Calculated properties

| Compound | Space group | Functional | Lowest r2SCAN phonon frequency at zone-boundary points q = G/2 (negative if imaginary) [cm⁻¹] | Largest vibrational wavenumber at the Brillouin-zone centre (r2SCAN, LO shift omitted) [cm⁻¹] | Lowest zone-centre optical mode frequency calculated with r2SCAN (negative if imaginary) [cm⁻¹] | Phonon DOS centroid (r2SCAN) [cm⁻¹] | Phonon zero-point energy computed with the r2SCAN functional [meV atom⁻¹] | Upper edge divided by lower edge of the lowest-frequency gap in the r2SCAN phonon spectrum (set to 1 without a gap) |
|---|---|---|---|---|---|---|---|---|
| Tb3Sb2Te | C2/c, No. 15 | r2SCAN+rVV10, harmonic | 40 | 159 | 58 | 109 | 20.3 | 1 |